crystal  symmetry  case  method  remark  result
RbBa2TiO4F  I4/mcm  (112) surface  DFT (r2SCAN)  -  γ_surf 0.64 J m-2
Ag2MnAlSe4  I-4, tetragonal  temperature: 300 K  r2SCAN+rVV10  metallic, and in good metals electrons carry most of the heat; the lattice part leaves out scattering by electrons, so may be too high  lattice contribution to the thermal conductivity 0.97 W/(m·K); isotope-pure lattice thermal conductivity (LTC) 0.97 W/(m·K); lattice thermal conductivity of a polycrystal with 100 nm grains 0.72 W/(m·K); lattice thermal diffusivity 0.61 mm²/s; isochoric heat capacity Cv 1.59 MJ/(m³ K); C_v-weighted anharmonic phonon linewidth as % of frequency 4.4
Cu2ZnSiSe2S2  Fmm2, orthorhombic  -  hybrid DFT (HSE06)  -  calculated VBM–CBM gap 1.99 eV
amorphous Ge14As10Se76  -  -  a learned potential  -  density 4.063 g cm⁻³; atomic density 31.499 atoms/nm³; average coordination number 2.382
LiBF4·H2O  Pnna  -  r2SCAN shifted to the HSE06 gap  -  refractive index along the a axis at 589 nm 1.37; n_b(589 nm) 1.35; index of refraction along c at a wavelength of 589 nm 1.37
Zn2SnS4  I-42m, tetragonal  temperature: 600 K  DFT (r2SCAN)  -  median mean free path of heat carriers 66 nm; median group velocity of heat-carrying phonons 2.4 km s⁻¹; thermal-conductivity-weighted median phonon lifetime 26 ps
NaLi2GaSb2  Pmc21, orthorhombic  -  DFT (r2SCAN)  -  conduction-band effective mass along a 0.31 mₑ; m_e* along b 0.35 mₑ; effective mass of electrons along the crystallographic c axis 2.3 mₑ
WMoSi4  C2/m  -  DFT (r2SCAN)  -  absorption cross section per unit volume of a small sphere in water from 400 to 700 nm 3.1 μm²/μm³; absorption cross section per unit volume of a small sphere in water from 700 to 1350 nm 1.3 μm²/μm³
CdZnS2  P-4m2  temperature: 300  r2SCAN+rVV10  -  c-axis lattice thermal conductivity at 300 K from the Boltzmann transport equation with r2SCAN 12.30 W/(m·K)
Au3Ge  Pmmn, orthorhombic  -  DFT (r2SCAN)  -  R(589 nm) 67.74 %; extinction coefficient at 589 nm 4.540; extinction coefficient at 193 nm 1.819
La2YMg9  R-3m, rhombohedral  -  DFT (r2SCAN)  -  elastic stiffness constant C11 58.2 GPa; elastic stiffness constant C12 31.0 GPa; elastic stiffness constant C13 24.3 GPa; elastic stiffness constant C33 75.7 GPa; elastic stiffness constant C44 22.4 GPa; elastic stiffness constant C14 1.7 GPa
Sr2TiO4 (001) covered by tetragonal ZrO2 (001)  -  -  r2SCAN+rVV10  -  work of separation W_sep 0.93 J m-2; shortest distance across the interface 1.92 Å; dipole potential step across the interface 2.58 eV
Ca2Bi2Se5  P-3m1, trigonal  Se(Bi)  r2SCAN+rVV10 with HSE06 band edges  further charges may be stable  zero-phonon line (ZPL) for electron capture at q = +1 0.85 eV; relaxation energy for electron capture in charge state +1 0.74 eV; mean energy of the phonons coupled to electron capture by a center of charge +1 12 meV; lower bound on the HR factor for electron capture at charge +1 64.6; classical barrier for nonradiative electron capture in the +1 charge state 0.00 eV
diamond (carbon)  -  Pt(i)  r2SCAN with HSE06 band edges  -  transition level ε(0/−) measured from the VBM 3.51 eV; transition level ε(0/−) measured down from the CBM 1.80 eV
diiron silicide (Fe2Si)  P-3m1, trigonal  Sn(Fe) (next to 2 Fe and 6 Si), 1/24 substitution  BEEF-vdW  -  near-Fermi-level density of states (DOS, window half-width ≈ 0.4 eV) 0.715 states/eV per atom; spin polarization around the Fermi energy 6.01 %; net μ_spin per cell 28.97 μB; maximum local spin moment 2.645 μB
amorphous Ta21.2Ge1.5Te7.2O70.2  -  -  r2SCAN+rVV10  a learned potential made the glass  Cahill-Pohl minimum thermal conductivity at 300 K 0.71 W/(m·K); κ_min (Cahill-Pohl, high-T limit) 0.76 W/(m·K); v_L 3.82 km s⁻¹; transverse sound velocity v_t 2.13 km s⁻¹